First-principles data

PBEsol run on NiAl in P4/nmm finished: unit cell volume (4 atoms) = 49.21 Å³
r²SCAN+rVV10 run on BaPb5 in P6/mmm finished: unit cell volume (Z = 1) = 194.9 Å³, volume per atom = 32.48 Å³
PBE+U run on Ni2Ti2O7 in C2/m finished: unit cell volume (Z = 2) = 266.2 Å³
PBE run on Si4GeC3 in P-43m finished: unit cell volume = 102.9 Å³, number of formula units Z = 1, volume per atom = 12.86 Å³
r2SCAN run on MnAuZn2 in Fm-3m finished: volume of the unit cell = 238.2 Å³, number of atoms in the cell = 16
r2SCAN run on K2NaIrF6 in Fm-3m finished: unit-cell volume = 588.4 Å³, number of formula units Z = 4
PBEsol run on Pd3Al in Pm-3m finished: unit cell volume = 57.01 Å³, number of formula units Z = 1
PBEsol run on NaAg11Sb4O16 in P2 finished: unit cell volume (Z = 1) = 438.2 Å³
r2SCAN run on Hg5ZnS2Te4 in P3m1 finished: volume of the conventional unit cell (Z = 1) = 373.3 Å³
PBEsol run on lead(IV) sulfide in Pa-3 finished: cell volume (12 atoms) = 322.2 Å³, volume per atom = 26.85 Å³
r²SCAN+rVV10 run on Cs5Pd2Pb8 in Cmmm finished: unit-cell volume (Z = 2) = 1236 Å³
r2SCAN run on CuIrSnSe4 in Imma finished: volume of the conventional unit cell = 613.4 Å³, number of atoms in the cell = 28
r2SCAN run on Al5P4As in Imm2 finished: unit-cell volume (20 atoms) = 419.9 Å³
r²SCAN+rVV10 run on bis(hydrazine)manganese(II) chloride in C2/m finished: unit cell volume (Z = 2) = 288.6 Å³, volume per atom = 9.620 Å³
PBE run on TaVC2 in P-6m2 finished: volume of the conventional unit cell (Z = 1) = 48.26 Å³, volume per atom = 12.06 Å³
SevenNet-l3i5 (machine-learned potential) run on Pt2Co3Ni2Al7 in P2/m finished: cell volume = 177.1 Å³, number of formula units Z = 1
PBEsol run on PdSnS in Pca2_1 finished: volume of the conventional unit cell (Z = 4) = 228.1 Å³
r2SCAN run on AgTiS2 in R3m finished: unit-cell volume (hexagonal axes, Z = 3) = 211.6 Å³
MACE-MPA-0 (machine-learned potential) run on Ba2TiNbO6 in P4/mmm finished: conventional cell volume (Z = 1) = 137.9 Å³, volume per atom = 13.79 Å³
MACE-MPA-0 (machine-learned potential) run on BaSr2Cd3O6 in C2 finished: unit cell volume (Z = 2) = 458.9 Å³, volume per atom = 19.12 Å³
vdW-DF-cx run on Sr2SnSe5 in P2_12_12 finished: cell volume (Z = 8) = 1692 Å³
r²SCAN+rVV10 run on SrCdPF in P4/nmm finished: volume of the unit cell (8 atoms) = 159.0 Å³
HSE06 run on chalcopyrite zinc silicon phosphide in I-42d finished: cell volume V (16 atoms) = 305.5 Å³
r2SCAN run on La6Rh3Pd in P2_1/m finished: unit cell volume (20 atoms) = 583.8 Å³
PBE run on BaPbHf2O6 in Amm2 finished: cell volume V = 295.7 Å³, number of atoms in the cell = 20
PBE+U run on CdNiO2 in R-3m finished: volume of the conventional unit cell (hexagonal axes) = 138.1 Å³, number of atoms in the cell = 12
r2SCAN run on SrZrAs2 in P6_3/mmc finished: volume of the unit cell (8 atoms) = 200.0 Å³, volume per atom = 25.00 Å³
rVV10 run on strontium thiogallate in Fddd finished: unit cell volume = 5380 Å³, number of atoms in the cell = 224
PBE+D3(BJ) run on TeSeO6 in C2 finished: cell volume = 209.6 Å³, number of atoms in the cell = 16, volume per atom = 13.10 Å³
PBEsol run on Nb4Co3 in P6/mmm finished: volume of the unit cell (Z = 1) = 98.95 Å³
r2SCAN run on Li3Co2(PO4)(P2O7) in P1 finished: unit cell volume (Z = 1) = 227.6 Å³
MACE-MPA-0 (machine-learned potential) run on CaCdAsBr in P-6m2 finished: unit cell volume (Z = 1) = 124.7 Å³, volume per atom = 31.17 Å³